DFT results

According to PBE, orthorhombic Sn5S4Se (space group Immm) has a unit-cell volume of 510.7 Å³ and a number of formula units Z of 2.

According to Tersoff (force field), zinc-blende GaN (space group F-43m) has a unit-cell volume of 91.03 Å³ and a number of formula units Z of 4.

At the revTPSS level, tetragonal Sc4RuAg3 (space group P4/mmm) shows a unit-cell volume of 149.1 Å³ and a number of formula units Z of 1.

At the PBEsol level, GaPOS3 (space group P1) shows a unit-cell volume (6 atoms) of 123.2 Å³ and a volume per atom of 20.54 Å³.

According to PBEsol, orthorhombic BiMoN3 (space group Ama2) has a unit-cell volume (Z = 4) of 306.9 Å³.

At the r2SCAN level, Li2La2In11Ga (space group Fmm2) shows a unit-cell volume (64 atoms) of 1570 Å³.

At the r2SCAN-L level, tetragonal NiAgIr6 (space group P4/mmm) shows a unit-cell volume (8 atoms) of 116.3 Å³.

At the r2SCAN level, Cu2ZnI3Cl (space group Cm) shows a unit-cell volume of 405.7 Å³ and a number of atoms in the cell of 14.

According to PBEsol, tetragonal Ba2ScTaO6 (space group P4/mmm) has a unit-cell volume (10 atoms) of 138.2 Å³.

At the r2SCAN level, tetragonal LaVGe (space group P4/nmm) shows a unit-cell volume of 135.7 Å³ and a number of atoms in the cell of 6.

At the PBE0-1/3 level, GeB2ZrS3O3 (space group P1) shows a unit-cell volume (10 atoms) of 174.9 Å³.

According to LDA, orthorhombic Cd2Zn3S3Se2 (space group Imm2) has a unit-cell volume of 441.7 Å³ and a number of atoms in the cell of 20.

At the r2SCAN level, monoclinic Ca2SbO3(OH)3 (space group Cm) shows a unit-cell volume (24 atoms) of 281.8 Å³.

According to PET-OMat-S (machine-learned potential), Ru4HfTiSi4 (space group P4/mmm) has a unit-cell volume (10 atoms) of 153.8 Å³ and a volume per atom of 15.38 Å³.

According to PET-OMat-S (machine-learned potential), hexagonal HfNiAl (space group P-62m) has a unit-cell volume (9 atoms) of 140.6 Å³.

According to PBEsol, orthorhombic BaPbZr2O6 (space group Imm2) has a unit-cell volume (20 atoms) of 290.8 Å³.

At the r2SCAN+U level, tetragonal RbMnO2 (space group I-42d) shows a unit-cell volume (Z = 4) of 270.7 Å³.

According to PBE, tetragonal Li3AuBr4 (space group I4/mmm) has a unit-cell volume of 362.3 Å³, a number of atoms in the cell of 16 and a volume per atom of 22.64 Å³.

At the r2SCAN level, rhombohedral K4HgP2 (space group R-3m) shows a unit-cell volume (hexagonal axes) of 750.6 Å³ and a number of formula units Z of 3.

According to r2SCAN, rhombohedral Ti2IrAl3 (space group R-3m) has a unit-cell volume (hexagonal axes, Z = 3) of 276.6 Å³ and a volume per atom of 15.37 Å³.

At the r2SCAN level, orthorhombic CsMg2P3O10 (space group Pbcn) shows a unit-cell volume (Z = 4) of 948.5 Å³ and a volume per atom of 14.82 Å³.

According to HSE06, orthorhombic BaBi2Ta2O9 (space group Fmm2) has a unit-cell volume of 1612 Å³ and a number of atoms in the cell of 112.

According to r2SCAN+rVV10, Ta3Al3Bi4 (space group P3m1) has a unit-cell volume of 1863 Å³ and a number of formula units Z of 8.

According to r2SCAN+U, monoclinic CoTiCl5 (space group C2/m) has a unit-cell volume (28 atoms) of 675.6 Å³.

At the PET-OMat-S (machine-learned potential) level, Tl2Ga2SbBi3 (space group Pm) shows a unit-cell volume of 247.3 Å³ and a number of formula units Z of 1.

At the r2SCAN level, monoclinic Li2CdPd2O4 (space group C2/m) shows a unit-cell volume (Z = 2) of 205.6 Å³ and a volume per atom of 11.42 Å³.

According to PET-OMat-S (machine-learned potential), Ba2RuTaO6 (space group P4/mmm) has a unit-cell volume (10 atoms) of 137.7 Å³.

At the PBEsol level, monoclinic Au8Zn2Tl (space group C2/m) shows a unit-cell volume (Z = 2) of 386.0 Å³.

At the PBE level, CsAg3Se2 (space group P-3m1) shows a unit-cell volume of 216.5 Å³ and a number of formula units Z of 1.

At the r2SCAN level, triclinic La3Fe2Mo2O12 (space group P1) shows a unit-cell volume of 241.9 Å³ and a number of atoms in the cell of 19.

According to PBEsol, orthorhombic Sn2F3Br (space group Cmcm) has a unit-cell volume (Z = 4) of 501.0 Å³.

According to HSE12s, monoclinic CaMgAg2Au3 (space group C2) has a unit-cell volume (14 atoms) of 279.6 Å³ and a volume per atom of 19.97 Å³.